First-principles data

crystal	space group	theory	result	observed
CuMo3S4	P-1, triclinic	DFT (r2SCAN)	shear modulus 40.5 GPa; Young's modulus 106 GPa; Poisson ratio 0.31; density 5.82 g/cm³; hydrostatic bulk modulus 87.5 GPa; universal anisotropy index 0.96	CuMo3S4 (rhombohedral Chevrel phase, R-3): density = 5.82 g/cm³
SrTi4O8	C2/m, monoclinic	r2SCAN+U	shear modulus 53.1 GPa; Young's modulus 133 GPa; Poisson ratio 0.25; density 3.64 g/cm³; hydrostatic bulk modulus 81.0 GPa; universal anisotropy index 2.8	-
V2Ru	P-3m1, trigonal	DFT (r2SCAN)	shear modulus 114 GPa; Young's modulus 299 GPa; Poisson ratio 0.30; density 8.52 g/cm³; hydrostatic bulk modulus 254 GPa; universal anisotropy index 0.51	-
double perovskite NaLaFeWO6	-	r2SCAN+U	shear modulus 52.6 GPa; Young's modulus 139 GPa; Poisson ratio 0.32; density 6.71 g/cm³; hydrostatic bulk modulus 130 GPa; universal anisotropy index 0.14	-
C5H13ClN2O2	P21, monoclinic	r2SCAN+rVV10	shear modulus 9.5 GPa; Young's modulus 25.2 GPa; Poisson ratio 0.32; density 1.46 g/cm³; hydrostatic bulk modulus 23.3 GPa; universal anisotropy index 0.33	-
Mg2Ni3Si	R-3m	DFT (r2SCAN)	shear modulus 82.9 GPa; Young's modulus 208 GPa; Poisson ratio 0.25; density 5.41 g/cm³; hydrostatic bulk modulus 140 GPa; universal anisotropy index 0.20	-
La2ZnCrO6	P-1	r2SCAN+U	shear modulus 58.1 GPa; Young's modulus 156 GPa; Poisson ratio 0.35; density 6.84 g/cm³; hydrostatic bulk modulus 169 GPa; universal anisotropy index 1.7	-
Sr4Mg3Ag	P4/mmm	DFT (r2SCAN)	shear modulus 11.7 GPa; Young's modulus 30.0 GPa; Poisson ratio 0.28; density 3.16 g/cm³; hydrostatic bulk modulus 22.6 GPa; universal anisotropy index 0.96	-
LaNiSi	I41md, tetragonal	DFT (r2SCAN)	shear modulus 34.2 GPa; Young's modulus 91.8 GPa; Poisson ratio 0.34; density 6.11 g/cm³; hydrostatic bulk modulus 96.6 GPa; universal anisotropy index 0.12	-
Zr6AgAs2	P-62m, hexagonal	DFT (r2SCAN)	shear modulus 63.1 GPa; Young's modulus 162 GPa; Poisson ratio 0.28; density 7.25 g/cm³; hydrostatic bulk modulus 124 GPa; universal anisotropy index 0.12	-
Re3Ir	P63/mmc	DFT (r2SCAN)	shear modulus 216 GPa; Young's modulus 545 GPa	-
Sr2LaWO6	C2/m, monoclinic	r2SCAN+U	shear modulus 42.6 GPa; Young's modulus 115 GPa; Poisson ratio 0.35; density 6.54 g/cm³; hydrostatic bulk modulus 130 GPa; universal anisotropy index 2.3	-